Calculated properties

With PBEsol, we obtain for Ti6InBi in Amm2 a net magnetic moment of 0.00 μB/formula unit.
Calculations on hexagonal Ce3Al with PBEsol yield a magnetic moment per formula unit of 0.00 μB.